Calculated properties

TiFeO3 in No. 161; MACE-MPA-0 (machine-learned potential) (remark: not the ground state); cell volume (hexagonal axes, Z = 6): 331.0 Å³
PbHg2S2Se in No. 36; SOGGA11; volume of the unit cell: 792.6 Å³; number of atoms in the cell: 24; volume per atom: 33.02 Å³
YLu2Sc3Pd6 in No. 71; PET-OMat-S (machine-learned potential); cell volume V (24 atoms): 469.0 Å³
Ge5S2SeTe2 in No. 107; r2SCAN; unit cell volume: 480.4 Å³; number of formula units Z: 2; volume per atom: 24.02 Å³